DFT results

## CsK2Yb(PO4)2 in P-3m1
r²SCAN results
percentage change in lattice constant a for a volume change of 1%: 0.13
percentage lattice strain Δc/c at 1% volume dilatation: 0.74